{"formula": "In4GaP4As", "sg": "Cm", "xc": "SevenNet-l3i5 (machine-learned potential)", "cell volume [Å³]": 518.0, "number of formula units Z": 2}
{"formula": "Lu3InC", "sg": "Pm-3m", "xc": "MACE-MPA-0 (machine-learned potential)", "cell volume [Å³]": 110.2, "number of atoms in the cell": 5}
{"formula": "AgTlSSe", "sg": "I2_12_12_1, no. 24", "xc": "GGA-PBEsol", "cell volume [Å³]": 424.6, "number of formula units Z": 4}
{"formula": "lithium perchlorate", "sg": "P-1, no. 2", "xc": "r2SCAN+rVV10", "cell volume [Å³]": 143.5, "number of atoms in the cell": 12}
{"formula": "TlVO3", "sg": "R-3", "xc": "HSE06+D3", "cell volume (hexagonal axes, Z = 6) [Å³]": 465.6}
{"formula": "silicon(IV) oxide", "sg": "Pna2_1, no. 33", "xc": "MACE-MPA-0 (machine-learned potential)", "cell volume [Å³]": 188.1, "number of atoms in the cell": 12}
{"formula": "Ga3NSb2", "sg": "I-4m2, no. 119", "xc": "LDA", "cell volume [Å³]": 255.3, "number of atoms in the cell": 12, "volume per atom [Å³]": 21.27}
{"formula": "BaGeP2S6", "sg": "P2_1, no. 4", "xc": "r2SCAN+rVV10", "cell volume (20 atoms) [Å³]": 485.4}
{"formula": "GaB2NAs2", "sg": "P3m1, no. 156", "xc": "GGA-PBEsol", "cell volume [Å³]": 78.33, "number of formula units Z": 1, "volume per atom [Å³]": 13.06}
{"formula": "Sr4Sm4Ga3AlO16", "sg": "P1, no. 1", "xc": "rev-vdW-DF2", "cell volume (28 atoms) [Å³]": 386.4, "volume per atom [Å³]": 13.80}
{"formula": "WNbAs2P2", "sg": "Cm, no. 8", "xc": "GGA-PBEsol", "cell volume (12 atoms) [Å³]": 193.3}
{"formula": "MgTiBr6", "sg": "R-3, no. 148", "xc": "HSE", "cell volume (hexagonal axes, Z = 3) [Å³]": 664.1}
{"formula": "MgBe2As2", "sg": "P-3m1, no. 164", "xc": "r²SCAN", "cell volume [Å³]": 79.30, "number of formula units Z": 1}
{"formula": "BaAu2SiTe3Se", "sg": "P1, no. 1", "xc": "HSE", "cell volume [Å³]": 262.2, "number of atoms in the cell": 8, "volume per atom [Å³]": 32.77}
{"formula": "La8CoAu2", "sg": "C2/m, no. 12", "xc": "r²SCAN", "cell volume (22 atoms) [Å³]": 717.6}
{"formula": "Mg2MnSe3", "sg": "Imm2, no. 44", "xc": "r2SCAN+rVV10", "cell volume [Å³]": 307.6, "number of formula units Z": 2, "volume per atom [Å³]": 25.63}
{"formula": "α-aluminium trifluoride", "sg": "R-3c, no. 167", "xc": "PET-MAD-S 1.6+D3(BJ) (machine-learned potential)", "cell volume (hexagonal axes) [Å³]": 251.9, "number of atoms in the cell": 24}
{"formula": "Ca2MgCo2", "sg": "Immm", "xc": "GGA-PBEsol", "cell volume (Z = 2) [Å³]": 198.6, "volume per atom [Å³]": 19.86}
{"formula": "Al2TiSe4", "sg": "P-3m1", "xc": "r2SCAN+rVV10", "cell volume (Z = 1) [Å³]": 165.2}
{"formula": "ThPd2Al3", "sg": "P6/mmm, no. 191", "xc": "r²SCAN", "cell volume (Z = 1) [Å³]": 108.7}
{"formula": "HfTi3O8", "sg": "Pmmm, no. 47", "xc": "MACE-MPA-0 (machine-learned potential)", "cell volume [Å³]": 134.5, "number of atoms in the cell": 12, "volume per atom [Å³]": 11.21}
{"formula": "CaAgTeF", "sg": "P4/nmm, no. 129", "xc": "GGA-PBEsol", "cell volume [Å³]": 160.7, "number of formula units Z": 2}
{"formula": "K3RbAg2Bi2", "sg": "Pm, no. 6", "xc": "GGA-PBEsol", "cell volume [Å³]": 284.6, "number of formula units Z": 1}
{"formula": "MgInSi", "sg": "Cmcm, no. 63", "xc": "r²SCAN", "cell volume [Å³]": 255.4, "number of formula units Z": 4}